tetragonal MgCd2ZnSe4 (space group I-4, tetragonal), Al replacing Zn / HSE06 / transition level above valence band (+1/0): 2.20 eV / transition level below conduction band (+1/0): 0.03 eV
tetragonal MgCd4Se5 (space group I-4, tetragonal), N replacing Se, 8g (0.1, 0.8, 0.76) / r2SCAN+rVV10 with HSE06 band edges / transition level above valence band (+2/+1): 0.01 eV / transition level below conduction band (+2/+1): 1.94 eV / transition level above valence band (0/-1): 0.33 eV / transition level below conduction band (0/-1): 1.61 eV
monoclinic InGaZnO4 (space group P2/m, monoclinic), Ga antisite on the Zn site adjacent to W replacing In, ordered alloy / PBE0 / transition level above valence band (+3/+2): 2.71 eV
monoclinic Ca3Al2P4 (space group C2/c, monoclinic), O replacing P, Wyck. 8f, x/a = 0.16, y/b = 0.09, z/c = 0.94 / r2SCAN with HSE06 band edges (remark: further charges may be stable) / transition level above valence band (+1/-1): 1.74 eV / transition level below conduction band (+1/-1): 0.19 eV
orthorhombic Ca2Al2O5 (space group Fmmm, orthorhombic), O vacancy, Wyck. 8f, x/a = 0.25, y/b = 0.25, z/c = 0.25 / DD-RSH-CAM (remark: further charges may be stable) / transition level above valence band (+2/+1): 4.30 eV / transition level below conduction band (+2/+1): 2.66 eV / transition level above valence band (+1/0): 5.08 eV / transition level below conduction band (+1/0): 1.88 eV
monoclinic Lu2Si2O7 (space group C2/m, monoclinic), H at an interstitial site / r2SCAN with HSE06 band edges / transition level above valence band (+1/-1): 4.21 eV / transition level below conduction band (+1/-1): 2.33 eV
tetragonal Mg2SnSiP4 (space group I-4, tetragonal), P vacancy / DD-RSH-CAM / transition level above valence band (+3/+2): 0.26 eV / transition level below conduction band (+3/+2): 2.24 eV / transition level above valence band (+2/+1): 0.27 eV / transition level below conduction band (+2/+1): 2.23 eV / transition level above valence band (+1/0): 1.33 eV / transition level below conduction band (+1/0): 1.16 eV
BaMo3O10 (space group P21/c), C on O's site, site 4e at 0.37 0.12 0.11 / DD-RSH-CAM / transition level above valence band (+4/+3): 3.37 eV / transition level below conduction band (+4/+3): 1.57 eV / transition level above valence band (+1/-2): 4.23 eV / transition level below conduction band (+1/-2): 0.72 eV
monoclinic BaSi7N10 (space group Pc, monoclinic), Si vacancy, site 2a: 0.42 0.03 0.34 / r2SCAN with HSE06 band edges (remark: further charges may be stable) / transition level above valence band (+1/-2): 1.99 eV / transition level below conduction band (+1/-2): 3.29 eV / transition level above valence band (-3/-4): 3.44 eV / transition level below conduction band (-3/-4): 1.84 eV
alpha-Zn2V2O7 (space group C2/c, monoclinic), Pm replacing Zn / r2SCAN with HSE06 band edges (remark: further charges may be stable; 4f levels left out) / transition level above valence band (+1/0): 2.99 eV / transition level below conduction band (+1/0): 1.04 eV
triclinic C16H13ClO2S (space group P-1, triclinic), Cl vacancy / HSE06 / transition level above valence band (0/-1): 3.25 eV / transition level below conduction band (0/-1): 0.23 eV
orthorhombic Si2N2O (space group Cmc21, orthorhombic), N vacancy adjacent to H at an interstitial site / r2SCAN (remark: v_N–H_i(+4) may not be converged; v_N–H_i can rearrange into a lower defect; at or just beyond a band edge in HSE06) / transition level above valence band (+4/+2): -1.12 eV
CaO, Ca vacancy / HSE06 / transition level above valence band (+2/+1): 0.44 eV / transition level below conduction band (+2/+1): 4.88 eV / transition level above valence band (+1/-1): 0.51 eV / transition level below conduction band (+1/-1): 4.80 eV / transition level above valence band (-1/-2): 0.90 eV / transition level below conduction band (-1/-2): 4.41 eV
monoclinic SrSn(PO4)2 (space group C2/c, monoclinic), interstitial O / r2SCAN with HSE06 band edges / transition level above valence band (-1/-2): 4.06 eV / transition level below conduction band (-1/-2): 1.76 eV
rhombohedral BiI3, Se replacing I / r2SCAN+rVV10 with HSE06 band edges / transition level above valence band (0/-1): 1.02 eV / transition level below conduction band (0/-1): 2.06 eV
Ba2MgAs2 (space group Cmc21), interstitial As / HSE06 / transition level above valence band (+1/0): 0.74 eV / transition level below conduction band (+1/0): 0.72 eV / transition level above valence band (0/-1): 0.77 eV / transition level below conduction band (0/-1): 0.69 eV
monoclinic RhSbAs (space group P21/c, monoclinic), As vacancy / HSE06 / transition level above valence band (0/-1): 0.00 eV / transition level below conduction band (0/-1): 0.59 eV
BaZnPF (space group P4/nmm), La on Ba's site / r2SCAN with HSE06 band edges (remark: further charges may be stable) / transition level above valence band (+1/0): 1.21 eV / transition level below conduction band (+1/0): 0.01 eV
bixbyite In2O3, C replacing O adjacent to Ge replacing In / PBE0 (remark: the host may rearrange around C_O–Ge_In(+5); C_O–Ge_In(+5) may not be converged) / transition level above valence band (+5/+3): 1.93 eV
NdPS (space group Pnma), interstitial H / DD-RSH-CAM (remark: 4f levels left out) / transition level above valence band (+1/0): 0.76 eV / transition level below conduction band (+1/0): 0.02 eV
rhombohedral Li4TaNb3O12 (space group R3, rhombohedral), W replacing Nb, site 3a: 0 0 0.11 / HSE06 / transition level above valence band (+1/0): 4.16 eV / transition level below conduction band (+1/0): 0.95 eV / transition level above valence band (0/-1): 4.37 eV / transition level below conduction band (0/-1): 0.74 eV
amorphous Ta28.57O71.43, Cu at an interstitial site, average over sites / r2SCAN (remark: the same calculation in HSE06 failed its lab check; a learned potential made the glass) / transition level above valence band (+3/+2): 0.37 eV / transition level above valence band (+2/+1): 1.64 eV / transition level above valence band (+1/0): 3.62 eV / transition level above valence band (0/-1): 3.54 eV / transition level above valence band (+1/-1): 3.58 eV
monoclinic HfO2, N replacing O adjacent to N replacing O / HSE06 (remark: N_O–N_O(+6) may not be converged) / transition level above valence band (+6/+4): 0.38 eV / transition level below conduction band (+6/+4): 5.31 eV
monoclinic Rb2SrThS4 (space group P2/m, monoclinic), S vacancy, Wyckoff site 2m, x = 0.26, y = 0, z = 0.7 / HSE06 (remark: further charges may be stable) / transition level above valence band (+2/+1): 2.05 eV / transition level below conduction band (+2/+1): 1.15 eV / transition level above valence band (+1/0): 3.15 eV / transition level below conduction band (+1/0): 0.06 eV